Computed values

Crystal & Symmetry & Case & Theory & Remark & Result \\
\hline
Al₅C₃N(0001) with a TiN(100) overlayer & - & - & r2SCAN+rVV10 with HSE06 band edges & this method failed a lab check: a barrier's change between two metals on one substrate & electron barrier height 0.461 eV; hole barrier height 1.84 eV \\
VGeP & P4/nmm & - & PET-MAD-S 1.6 (machine-learned potential) & - & enthalpy of formation -0.3 eV atom⁻¹ \\
In₂Zn₂CdO₆ & R3m & under 2.5 GPa pressure & MACE-MPA-0 (machine-learned potential) & - & min. optical phonon freq. at Γ (imag. as negative) 43.22 1/cm \\
HgPb₂O₂Cl₂ & C2/m & -1.2% equibiaxial strain in (010) & rev-vdW-DF2 & - & cell volume per atom 22 Å3/atom \\
AlGa₂AsTe₃(001) surface & Cm & - & band alignment in G0W0 (on r2SCAN's bands) & from the mean of two faces 0.5 eV apart & G0W0 ionization potential of the most stable surface 5.62 eV; EA (G0W0, most stable surface) 4.50 eV \\
Ni₇Pt & Cmmm & +1.6% equibiaxial strain in (001) & PBEsol+DMFT & - & largest long-lived d-shell local moment in the paramagnetic state 0.337 Bohr magnetons; instantaneous d-shell moment (maximum over sites) 1.048 Bohr magnetons; effective mass enhancement 2.157 \\
Ag₃SrAs₂ & C2/m & - & r2SCAN & - & worst-axis resistivity scaling figure of merit ρ0 × λ 91.6 ×10⁻¹⁶ Ω m² \\
ZnCo₂ & C2/m & - & r2SCAN & - & plasma frequency ωp 5.46 eV; rms Fermi velocity ⟨v_F²⟩^(1/2) 5.96 ×10⁵ m/s; product of electrical resistivity ρ and carrier mean free path λ 12.8 ×10⁻¹⁶ Ω m²; minimum plasma energy ħω_p 4.91 eV; maximum plasma frequency 5.94 eV; ρλ product along the best axis 11.5 ×10⁻¹⁶ Ω m² \\
CuGd₃O₆ & P-1 & - & r2SCANh & - & calculated min. direct gap 2.21 eV; mass density 7.88 g/cm^3; ΔE vs. competing phases 24 meV per atom \\
CoZnMg₆O₈ & P4/mmm & - & r2SCAN+U shifted to the HSE06 gap & - & lowest photon energy with direct absorption coefficient α_dir ≥ 1 μm⁻¹ 5.34 eV; calculated absorption onset relative to the band gap 1.05 eV; lowest photon energy with direct absorption coefficient α_dir ≥ 10 μm⁻¹ 5.86 eV; direct optical absorption coefficient α at λ = 589 nm 0.00 per μm; theoretical maximum power conversion efficiency of a 0.5 μm thick solar cell from direct absorption 0.0 % \\
Rh(001)/scheelite-structured BaWO₄(101) & - & - & r2SCAN+rVV10 & - & interfacial distance 2.11 Å \\
Na₅PO₄Te & P4/nmm & - & r2SCAN & doubtful & reciprocal of the direction-averaged inverse hole effective mass 1.683 m₀ \\